Calculated properties

r2SCAN predicts that trigonal Al₃CuFe [P3m1] has a theoretical energy gap of 0.00 eV.